When RbMnIBr2 (P2_1/m, no. 11) is calculated with r2SCAN+U+rVV10, the magnitude of the Mn quadrupole coupling constant is 46.3 MHz, the highest ν_NQR(Mn) is 12.9 MHz, the electric field gradient Vzz at I is 24.1 ×10²¹ V/m², the asymmetry parameter of the electric field gradient at I is 0.36, the magnitude of the I quadrupole coupling constant is 400 MHz and the highest ν_NQR(I) is 117 MHz. Measurements on Ti2GeC (P63/mmc) find a bulk modulus of 211 GPa (298 K, compression). When Ti2GeC MAX phase (P63/mmc) is calculated with r2SCAN, Reuss's bound at 300 K, the r2SCAN Reuss-averaged bulk modulus at 300 K is 159.3 GPa. When Nb8N (P42/mnm) is calculated with r²SCAN, the C11 is 266 GPa, the C12 is 174 GPa, the C13 is 146 GPa, the C33 is 288 GPa, the C44 is 47.0 GPa and the C66 is 67.2 GPa. We ran r2SCAN+SOC on Eu2H3Cl (P-3m1) and found that its orbital moment μL of Eu for spins parallel to the a axis is -0.057 Bohr magnetons. We ran r²SCAN on LaMgPt4 (F-43m, no. 216) and found that its superconducting pairing gap is 0.098 meV, its London penetration depth λL is 56 nm, its coherence length in the superconducting state is 810 nm, its electronic specific heat coefficient γ including electron-phonon enhancement is 8.6 mJ/(K² mol of formula units), its DOS at EF summed over both spin channels is 0.40 per eV per atom and its ωp is 4.4 eV. When Hf2Mo3Al4 (Fmmm, no. 69) is calculated with r²SCAN, the interband part of Im ε(ω) at a photon energy of 0.5 eV is 59, the interband part of Im ε(ω) at a photon energy of 0.75 eV is 41, the interband part of Im ε(ω) at a photon energy of 1 eV is 35, the interband part of Im ε(ω) at a photon energy of 1.25 eV is 33, the interband part of Im ε(ω) at a photon energy of 1.5 eV is 31 and the interband part of Im ε(ω) at a photon energy of 2 eV is 26. We ran SevenNet-0 (machine-learned potential) on LiSc2NbO6 (P2_1/c, no. 14) and found that its ΔHf is -2.99 eV atom⁻¹. Experimentally, Mg2Ge (Fm-3m) has a formation enthalpy of -115 kJ/mol, or -0.399 eV/atom (CaF2 type (C1), 298 K). We ran RPBE on cubic magnesium germanide and found that its ΔHf is -0.26 eV atom⁻¹.